Simulation summary

r²SCAN+U gives Cu3MnV4O14 (P1) a mean Bader charge (Cu) of 1.31 e, a mean Bader charge (Mn) of 1.64 e, a mean Bader charge (V) of 2.31 e and a mean Bader charge (O) of -1.06 e.
r²SCAN+rVV10 predicts that CaLa3Y2Te6 (C2/m) has a mean Bader charge (Ca) of 1.41 e, a mean Bader charge (La) of 1.47 e, a mean Bader charge (Y) of 1.68 e and a mean Bader charge (Te) of -1.53 e.
r²SCAN+rVV10 gives NpO2Br (P21/m) a mean Bader charge (Np) of 2.67 e, a mean Bader charge (O) of -1.07 e and a mean Bader charge (Br) of -0.53 e.
DFT-r2SCAN predicts that MnAg2Au9 (P4/mmm) has a mean Bader charge (Mn) of 1.10 e, a mean Bader charge (Ag) of 0.29 e and a mean Bader charge (Au) of -0.19 e.